r2SCAN with HSE06 band edges run on orthorhombic Al2Mo3O12, chlorine atom occupying an oxygen lattice site, on the 8d position, fractional coordinates 0.17, 0.14, 0.19 (remark: further charges may be stable) finished: photoluminescence linewidth at 300 K for recombination of a valence-band hole with the defect in charge state 0 = 0.73 eV